{"formula": "InPt5Pd2", "sg": "Pbam, #55", "xc": "DFT-r2SCAN", "color coordinate L*": 86, "CIE a*": 0.00, "color parameter b*": 4, "chroma in the CIE L*a*b* colour space": 4}
{"formula": "SrNbV2O8", "sg": "P-3m1", "xc": "r2SCAN+U", "color coordinate L*": 39, "CIE a*": -1, "color parameter b*": -6, "chroma in the CIE L*a*b* colour space": 6}
{"formula": "GaAg3Ca2", "sg": "Cm, #8", "xc": "DFT-r2SCAN", "color coordinate L*": 86, "CIE a*": -3, "color parameter b*": 4, "chroma in the CIE L*a*b* colour space": 4}
{"formula": "Al3ZnY3Ge2", "sg": "P-62m, #189", "xc": "DFT-r2SCAN", "color coordinate L*": 79, "CIE a*": 1, "color parameter b*": -2, "chroma in the CIE L*a*b* colour space": 2}
{"formula": "H2I3", "sg": "Fdd2, #43", "xc": "r2SCAN+rVV10", "color coordinate L*": 65, "CIE a*": 1, "color parameter b*": -1, "chroma in the CIE L*a*b* colour space": 2}
{"formula": "Ti3GeCN", "sg": "P-3m1, #164", "xc": "DFT-r2SCAN", "color coordinate L*": 78, "CIE a*": 2, "color parameter b*": 5, "chroma in the CIE L*a*b* colour space": 5}
{"formula": "CoSnAs", "sg": "P21/c", "xc": "DFT-r2SCAN", "color coordinate L*": 79, "CIE a*": 3, "color parameter b*": -1, "chroma in the CIE L*a*b* colour space": 3}
{"formula": "SrMgZnAl2", "sg": "Imm2", "xc": "DFT-r2SCAN", "color coordinate L*": 82, "CIE a*": -1, "color parameter b*": 6, "chroma in the CIE L*a*b* colour space": 6}
{"formula": "Cu3RhCa2", "sg": "R-3m, #166", "xc": "DFT-r2SCAN", "color coordinate L*": 83, "CIE a*": 0.00, "color parameter b*": 3, "chroma in the CIE L*a*b* colour space": 3}
{"formula": "Zn2Au2Mg2Sr", "sg": "R-3m, #166", "xc": "DFT-r2SCAN", "color coordinate L*": 85, "CIE a*": 5, "color parameter b*": 13, "chroma in the CIE L*a*b* colour space": 14}
{"formula": "Sn4Pd2Rh2La3", "sg": "Immm, #71", "xc": "DFT-r2SCAN", "color coordinate L*": 72, "CIE a*": -1, "color parameter b*": 2, "chroma in the CIE L*a*b* colour space": 3}
{"formula": "ordered Zr0.5Ti1.5Mo", "sg": "P4/mmm, #123", "xc": "DFT-r2SCAN", "color coordinate L*": 80, "CIE a*": 1, "color parameter b*": 3, "chroma in the CIE L*a*b* colour space": 3}
{"formula": "Ir9Ta2Hf", "sg": "P4/mmm, #123", "xc": "DFT-r2SCAN", "color coordinate L*": 78, "CIE a*": -2, "color parameter b*": -4, "chroma in the CIE L*a*b* colour space": 5}
{"formula": "Hf4GeP", "sg": "P4/mcc", "xc": "DFT-r2SCAN", "color coordinate L*": 76, "CIE a*": 1, "color parameter b*": 5, "chroma in the CIE L*a*b* colour space": 5}
{"formula": "Y3AgGa12", "sg": "P4/mmm", "xc": "DFT-r2SCAN", "color coordinate L*": 88, "CIE a*": -1, "color parameter b*": 1, "chroma in the CIE L*a*b* colour space": 1}
{"formula": "ordered Ba0.5Ca0.5Si", "sg": "Amm2, #38", "xc": "DFT-r2SCAN", "color coordinate L*": 69, "CIE a*": 0.00, "color parameter b*": 0.00, "chroma in the CIE L*a*b* colour space": 0.00}
{"formula": "BaCu3", "sg": "P63/mmc", "xc": "DFT-r2SCAN", "color coordinate L*": 77, "CIE a*": 4, "color parameter b*": 1, "chroma in the CIE L*a*b* colour space": 4}
{"formula": "YCuAl3", "sg": "I4mm", "xc": "DFT-r2SCAN", "color coordinate L*": 81, "CIE a*": 0.00, "color parameter b*": 1, "chroma in the CIE L*a*b* colour space": 1}
{"formula": "GaCe3Br3", "sg": "Pm-3m, #221", "xc": "r2SCAN+rVV10", "color coordinate L*": 64, "CIE a*": 4, "color parameter b*": 4, "chroma in the CIE L*a*b* colour space": 6}
{"formula": "CuLaBaSi3", "sg": "Fmmm, #69", "xc": "DFT-r2SCAN", "color coordinate L*": 71, "CIE a*": 2, "color parameter b*": -1, "chroma in the CIE L*a*b* colour space": 3}
{"formula": "Ag6ZnIn2", "sg": "P42/mnm", "xc": "DFT-r2SCAN", "color coordinate L*": 89, "CIE a*": 1, "color parameter b*": 6, "chroma in the CIE L*a*b* colour space": 6}
{"formula": "ZnMo4V5", "sg": "P4/mmm, #123", "xc": "DFT-r2SCAN", "color coordinate L*": 81, "CIE a*": 0.00, "color parameter b*": 3, "chroma in the CIE L*a*b* colour space": 3}
{"formula": "ZnMgY", "sg": "P-62m, #189", "xc": "DFT-r2SCAN", "color coordinate L*": 85, "CIE a*": 2, "color parameter b*": 4, "chroma in the CIE L*a*b* colour space": 4}
{"formula": "MgRh2Pt", "sg": "Imma", "xc": "DFT-r2SCAN", "color coordinate L*": 88, "CIE a*": 1, "color parameter b*": 7, "chroma in the CIE L*a*b* colour space": 7}